DFT results

1. Ba3SrTa2O9 [P-3m1], +2.4% biaxial strain in the (10-10) plane: HISS lowest ω_opt(Γ) (< 0 if imaginary) -87.03 1/cm
2. ScZr5 [P-62m]: HSE lowest ω_opt(Γ) (< 0 if imaginary) 120.8 1/cm
3. In4NAs3 [Amm2]: HSE lowest ω_opt(Γ) (< 0 if imaginary) 39.75 1/cm
4. rhombohedral S [R-3], at 1 GPa: vdW-DF3-opt1 lowest ω_opt(Γ) (< 0 if imaginary) 120.0 1/cm
5. ordered Sn0.25Ge0.75C2 [P3m1]: r²SCAN lowest ω_opt(Γ) (< 0 if imaginary) 72.97 1/cm
6. C18H12Br4 [P-1]: PET-MAD-S 1.6+D3(BJ) (machine-learned potential) lowest ω_opt(Γ) (< 0 if imaginary) 40.22 1/cm
7. TlRbSe [F-43m]: BEEF-vdW lowest ω_opt(Γ) (< 0 if imaginary) 56.83 1/cm
8. Pb2Ge2STe3 [R3m], +3.6% (0001) biaxial strain: DFT-LDA lowest ω_opt(Γ) (< 0 if imaginary) -55.83 1/cm
9. In3Al2P4Sb [Imm2], +0.8% uniaxial strain along [100]: GGA-PBEsol lowest ω_opt(Γ) (< 0 if imaginary) 41.13 1/cm
10. Cu2CaSiSe4 [I-42m]: HSE lowest ω_opt(Γ) (< 0 if imaginary) 42.80 1/cm
11. PdAu2Sn4 [R-3m], under uniaxial strain of +3% in the [0001] direction: PET-MAD-S 1.6 (machine-learned potential) lowest ω_opt(Γ) (< 0 if imaginary) 31.68 1/cm
12. Hf2SnS3Te3 [P3m1]: rVV10 lowest ω_opt(Γ) (< 0 if imaginary) 15.21 1/cm
13. Li2BaSnO4 [I-42m]: SevenNet-l3i5 (machine-learned potential) lowest ω_opt(Γ) (< 0 if imaginary) 126.2 1/cm
14. double perovskite tricalcium tungstate, +1.2% (100) biaxial strain: r²SCAN lowest ω_opt(Γ) (< 0 if imaginary) 76.68 1/cm
15. AgNCO [Cmcm]: DFT-LDA (remark: doubtful: it relaxed to a cell whose proportions differ from the given one's by over 8%) lowest ω_opt(Γ) (< 0 if imaginary) 14.31 1/cm
16. NbWSiC3 [P3m1], +1.6% biaxial strain in the (10-10) plane: GGA-PBEsol lowest ω_opt(Γ) (< 0 if imaginary) 81.18 1/cm
17. Ba3SrNb2O9 [P-3m1]: GGA-PBEsol lowest ω_opt(Γ) (< 0 if imaginary) -106.4 1/cm, average high-frequency dielectric constant 4.580, polarization-averaged long-wavelength refractive index 2.140, ne − no -0.109
18. TiTa2C2 [Immm]: r²SCAN lowest ω_opt(Γ) (< 0 if imaginary) 152.2 1/cm
19. Ga3N2As [P3m1], +2% (10-10) biaxial strain: GGA-PBEsol lowest ω_opt(Γ) (< 0 if imaginary) 31.27 1/cm
20. HfAg2 [P4/nmm], at 5 GPa: PET-OMat-S (machine-learned potential) lowest ω_opt(Γ) (< 0 if imaginary) 62.76 1/cm
21. CaPN [P21/m]: GGA-PBEsol lowest ω_opt(Γ) (< 0 if imaginary) 115.2 1/cm
22. BaAu2Sb2 [P21/m]: r²SCAN lowest ω_opt(Γ) (< 0 if imaginary) 33.41 1/cm
23. Mn3Ga [Fm-3m]: PET-OMat-S (machine-learned potential) lowest ω_opt(Γ) (< 0 if imaginary) 174.3 1/cm
24. TiVMo2O6 [R3], +2.4% (0001) biaxial strain: r²SCAN (remark: doubtful: the cells may be in different spin or electronic states, so their differences needn't come from the stated change) lowest ω_opt(Γ) (< 0 if imaginary) 125.7 1/cm